Calculated properties

| Compound | Space group | Method | Formation energy per atom [eV per atom] |
|---|---|---|---|
| RbOH·3H2O | Amm2 | r2SCAN+rVV10 | -1.17 |
| Sr2Ga2S | R-3m | r²SCAN | -1.32 |
| Bi2HNa5 | Cm | r²SCAN | -0.38 |
| kesterite-type Cu2Se4SiZn | - | r²SCAN | -0.49 |
| SnTe4Zr | Cmc2_1 | r2SCAN+rVV10 | -0.64 |
| AgHgLiO2 | Cc | r²SCAN | -0.79 |
| C6Ta5Zr | C2/m | PW91 | -0.76 |
| CaCd2In | Fm-3m | r²SCAN | -0.30 |
| Cu2O5P | C2/m | r²SCAN | -1.40 |
| InAl2P3 | I-4m2 | PET-OMAD-S (machine-learned potential) | -0.44 |
| K2AgPS4 | I-4 | r²SCAN | -0.86 |
| O4PtRb2Sr | P2/c | r²SCAN | -1.55 |
| BiInSe3 | Pnma | r2SCAN+rVV10 | -0.56 |
| HfP2 | Pnma | r²SCAN | -1.01 |
| AsCa3Ge | Pm-3m | GGA-PBEsol | -0.51 |
| BiRhSc | F-43m | r2SCAN+rVV10 | -0.79 |